Simulation summary

With AMSET without the carriers' screening of phonons (r2SCAN's bands fitted to HSE06's, with spin-orbit coupling), we obtain for ordered TlGa0.5Al0.5Te2 [I-42m, #121] (temperature: 600, bands: hse06, carriers: electrons, doping: 19) a Seebeck coefficient with 10¹⁹ electrons per cm³ at 600 K by AMSET of -348 μV/K, a peak power factor with electrons at 600 K by AMSET of 7.8 μW/(cm K²), a peak power factor with electrons at 600 K by AMSET along the best axis of 12.2 μW/(cm K²), a ratio of the best axis's peak power factor with electrons at 600 K by AMSET to the worst axis's at that doping of 2.2 and a peak figure of merit with electrons at 600 K for an assumed lattice of 0.31.
Calculations on ordered CuGaTe1.5S0.5 [C2, #5] with AMSET without the carriers' screening of phonons (r2SCAN's bands fitted to HSE06's, with spin-orbit coupling) yield a Seebeck coefficient with 10¹⁹ electrons per cm³ at 600 K by AMSET of -241 μV/K, a rate at which polar phonons scatter electrons in the pure crystal at 600 K of 26.9 per ps, a share of polar phonons in the pure crystal's scattering of electrons at 600 K of 87 % and a conductivity with 10¹⁹ electrons per cm³ at 600 K by AMSET of 253 S/cm.
With AMSET without the carriers' screening of phonons (r2SCAN's bands fitted to HSE06's, with spin-orbit coupling), we obtain for zirconium(II) bromide [P6_3/mmc, #194] (temperature: 600, bands: hse06, carriers: electrons, doping: 19) a Seebeck coefficient with 10¹⁹ electrons per cm³ at 600 K by AMSET of -492 μV/K, a peak power factor with electrons at 600 K by AMSET of 55.5 μW/(cm K²), a peak power factor with electrons at 600 K by AMSET along the best axis of 58.1 μW/(cm K²), a ratio of the best axis's peak power factor with electrons at 600 K by AMSET to the worst axis's at that doping of 1.1 and a peak figure of merit with electrons at 600 K for an assumed lattice of 1.77.